DFT results

Ca2FeN2 (C2/m, No. 12), T = 300 K by r2SCAN meta-GGA → percentage ratio of third-order to harmonic forces under classical thermal sampling 18, four-phonon scattering as a percentage of all scattering of heat-carrying phonons 5, wave-like tunneling share of κL in percent 3
orthorhombic NiGe (Pnma), at 300 K by r2SCAN meta-GGA → percentage ratio of third-order to harmonic forces under classical thermal sampling 20, four-phonon scattering as a percentage of all scattering of heat-carrying phonons 6, wave-like tunneling share of κL in percent 3
BiO4Y (P21/c, No. 14), T = 300 K by r2SCAN meta-GGA → percentage ratio of third-order to harmonic forces under classical thermal sampling 15, four-phonon scattering as a percentage of all scattering of heat-carrying phonons 13, wave-like tunneling share of κL in percent 14
GeO5Sr3 (P4/ncc, No. 130), T = 600 K by r2SCAN meta-GGA → percentage ratio of third-order to harmonic forces under classical thermal sampling 23, four-phonon scattering as a percentage of all scattering of heat-carrying phonons 24, wave-like tunneling share of κL in percent 48
As3Sr2Zn2 (C2/m, No. 12), T = 300 K by r2SCAN meta-GGA → percentage ratio of third-order to harmonic forces under classical thermal sampling 22, four-phonon scattering as a percentage of all scattering of heat-carrying phonons 6, wave-like tunneling share of κL in percent 10
FeAs3O9 (Cc), at 600 K by r2SCAN+U → percentage ratio of third-order to harmonic forces under classical thermal sampling 22, four-phonon scattering as a percentage of all scattering of heat-carrying phonons 40, wave-like tunneling share of κL in percent 52
FInO3Se (P-1, No. 2), T = 300 K by r2SCAN meta-GGA → percentage ratio of third-order to harmonic forces under classical thermal sampling 16, four-phonon scattering as a percentage of all scattering of heat-carrying phonons 19, wave-like tunneling share of κL in percent 11
Ba2S2SnTe2 (P21/m, No. 11), T = 600 K by r2SCAN+rVV10 → percentage ratio of third-order to harmonic forces under classical thermal sampling 29, four-phonon scattering as a percentage of all scattering of heat-carrying phonons 23, wave-like tunneling share of κL in percent 31
AgO8RuS2 (C2/m, No. 12), T = 300 K by r2SCAN meta-GGA → percentage ratio of third-order to harmonic forces under classical thermal sampling 14
BaNdInO4 (P21/c), at 300 K by r2SCAN meta-GGA → percentage ratio of third-order to harmonic forces under classical thermal sampling 17, four-phonon scattering as a percentage of all scattering of heat-carrying phonons 15, wave-like tunneling share of κL in percent 25
CuGd3S7Si (P63, No. 173), T = 600 K by r2SCAN meta-GGA → percentage ratio of third-order to harmonic forces under classical thermal sampling 23, four-phonon scattering as a percentage of all scattering of heat-carrying phonons 10, wave-like tunneling share of κL in percent 19
AsClHg3S4 (P63mc, No. 186), T = 300 K by r2SCAN+rVV10 → percentage ratio of third-order to harmonic forces under classical thermal sampling 21, four-phonon scattering as a percentage of all scattering of heat-carrying phonons 40, wave-like tunneling share of κL in percent 22